First-principles data

hexagonal HfMnZn₂ (P6₃/mmc)
functional: r2SCAN meta-GGA
unit-cell volume (48 atoms): 760.8 Å³

V3InO6 (R3)
functional: DFT (PBEsol)
unit cell volume (hexagonal axes, 30 atoms): 314.3 Å³
volume per atom: 10.48 Å³

rhombohedral ZrTaC₂ (R3̄m)
functional: revTPSS
unit cell volume (hexagonal axes, Z = 3): 142.8 Å³

rhombohedral V₂Ta₃W₂C₇ (R3m)
functional: r2SCAN meta-GGA
unit cell volume (hexagonal axes): 434.9 Å³
number of formula units Z: 3

Pt4ZnAlSi (P4/mmm)
functional: r2SCAN meta-GGA
unit-cell volume: 103.2 Å³
number of formula units Z: 1

orthorhombic Fe₆Co₂NiSi₃ (Imm2)
functional: SOGGA11
unit cell volume (24 atoms): 279.1 Å³

monoclinic Cs₂HfSe₃ (C2/m)
functional: DFT (PBE)
unit-cell volume (24 atoms): 1038 Å³

tetragonal RhCo₃Ni₂Ga₆ (I4/mmm)
functional: SevenNet-0 (machine-learned potential)
cell volume V (24 atoms): 299.0 Å³

Ba2O2Te (C2/m)
functional: MS-PBEl
conventional cell volume: 270.7 Å³
number of atoms in the cell: 10

rhombohedral ZrPtNiPd₃ (R3m)
functional: DFT (PBEsol)
unit-cell volume (hexagonal axes, Z = 3): 270.2 Å³
volume per atom: 15.01 Å³

orthorhombic CaMgH₂N₂ (Pnnm)
functional: r2SCAN meta-GGA
unit cell volume: 113.2 Å³
number of formula units Z: 2

InAl2NP2 (I-4m2)
functional: DFT (PBEsol)
conventional cell volume (12 atoms): 211.5 Å³

NaYTl2Cl6 (R-3)
functional: HSE06 hybrid DFT
cell volume (hexagonal axes, 30 atoms): 909.2 Å³
volume per atom: 30.31 Å³

orthorhombic BaCu₄P₂ (Cmmm)
functional: r2SCAN+SOC
unit cell volume: 242.0 Å³
number of formula units Z: 2
volume per atom: 17.29 Å³

orthorhombic selenium (Pbam)
functional: r2SCAN+rVV10
remark: doubtful: it relaxed to a cell whose proportions differ from the given one's by over 8%
cell volume (4 atoms): 98.77 Å³
volume per atom: 24.69 Å³

cubic PtAg₃ (Pm3̄m)
functional: EAM (force field)
unit cell volume (4 atoms): 63.72 Å³